| compound | symmetry | system | functional | remark | result |
|---|---|---|---|---|---|
| Ba2Sr3 | R-3m | - | r2SCAN | - | energy above hull 0.0 meV/atom; cohesive energy 1.91 eV/atom; density 2.93 g/cm³ |
| Mg4PdAg3 | P4/mmm | - | r2SCAN | - | plasma frequency 7.59 eV; rms Fermi velocity 11.4 ×10⁵ m/s; resistivity times mean free path 10.1 ×10⁻¹⁶ Ω m²; lowest plasma frequency 6.86 eV; highest plasma frequency 7.93 eV; resistivity times mean free path along best axis 9.24 ×10⁻¹⁶ Ω m² |
| 413 MAX phase AlTi4N3 | - | - | HSE06 + SOC | - | undoped conductivity over relaxation time (a, 300 K) 74 ×10¹⁸ per Ω m s; undoped conductivity over relaxation time (a, 600 K) 83 ×10¹⁸ per Ω m s; undoped conductivity over relaxation time (a, 900 K) 96 ×10¹⁸ per Ω m s |
| Na2PbSnCl6 | R3 | - | HSE06 | - | volume 30 Å³/atom |
| Ta2RhCu | P4mm | - | r2SCAN | - | elastic constant (C11) 254 GPa; elastic constant (C12) 233 GPa; elastic constant (C13) 191 GPa; elastic constant (C33) 295 GPa; elastic constant (C44) 114 GPa; elastic constant (C66) 112 GPa |
| Ta4CSe5 | C2/m | - | r2SCAN | - | energy of formation -0.9 eV/atom |
| Zr3Co4Ge4 | C2/m | Ni substituting for Co, 1 in 12 | r2SCAN | - | lattice constant a 7.617 Å; lattice constant b 12.89 Å; lattice constant c 3.836 Å; mean distance from the doped site to its 10 nearest neighbours 2.629 Å; change in volume per atom 0.115 % |
| BaGaSiF | P4/nmm | - | r2SCAN+D3(BJ)-ATM+SOC | - | energy of formation -1.8 eV/atom |
| LaCoIrO6 | P312 | - | r2SCAN+U | - | net moment 0.0 μB/atom |
| Y3ZrIr2Rh2 | P4/mmm | 4 + 4 superlattice | PET-OMAD-S (machine-learned potential) | - | shear modulus (Hill average) 38.71 GPa; Young's modulus (Hill average) 105.8 GPa; elastic constant C11 166.1 GPa; elastic constant C12 112.9 GPa; elastic constant C13 112.8 GPa; elastic constant C33 175.1 GPa |
| La3GeP | Pmmn | - | r2SCAN+rVV10 | - | elastic constant (C11) 105 GPa; elastic constant (C12) 38.9 GPa; elastic constant (C13) 48.1 GPa; elastic constant (C22) 101 GPa; elastic constant (C23) 31.5 GPa; elastic constant (C33) 99.9 GPa |
| amorphous LaAlO3 | - | Co on Al's site, mean over sites | HSE06 | this method missed its lab check; a learned potential made the glass; only 2 of 6 sites gave a value | vertical level above valence band (charge -1 to -2) 5.85 eV; vertical level below conduction band (charge -1 to -2) -0.57 eV |
| Ni5ZnS | P4/mmm | - | r2SCAN | - | permittivity at 633 nm (ε1) -9.2; permittivity at 633 nm (ε2) 20 |
| trigonal ZrS2(0001)/rhombohedral RbTmS2(10-14) | - | - | r2SCAN+rVV10 with HSE06 band edges | 4f levels left out | valence offset (film less substrate) -1.08 eV; conduction offset (film less substrate) -2.59 eV |
| AgBS2 | R3c | - | r2SCAN+rVV10 | - | bulk modulus 37 GPa |
| NaNiIO6 | P312 | - | r2SCAN | - | mean phonon frequency (Na) 174 cm-1; mean phonon frequency (Ni) 368 cm-1; mean phonon frequency (I) 264 cm-1; mean phonon frequency (O) 482 cm-1 |
| graphite/1L Bi2Te3 | - | - | r2SCAN+rVV10 with HSE06 band edges | this method failed a lab check: a barrier's change between two contacts, against spectra | hole barrier 1.08 eV |
| LaCuOS | P4/nmm | - | r2SCANh | - | energy of formation -2.3 eV/atom |
| K2Na2OSe | P4mm | +0.8% biaxial strain in the (100) plane | r2SCAN | without LO-TO splitting | top optical phonon 260 cm-1 |
| Ba2GaAsN | P2_1/m | - | r2SCAN+rVV10 | - | energy of formation -0.9 eV/atom |
| cubic NaCl(110)/orthorhombic InS(100) | - | - | r2SCAN+rVV10 with HSE06 band edges | - | valence offset (film less substrate) -1.63 eV; conduction offset (film less substrate) 3.17 eV |
| IrO(Se2O5)(SeO3) | Cc | - | r2SCAN+rVV10 | - | mean spins with what they induce (Ir) 1 μB |
| Be2SeS | P-4m2 | - | r2SCAN | - | bulk modulus 88 GPa |
| InAsS3 | Pnma | point defect S(i), in the growth that favours it most | r2SCAN+rVV10 with HSE06 band edges | further charges may be stable | formation energy with Fermi level in mid gap 0.75 eV |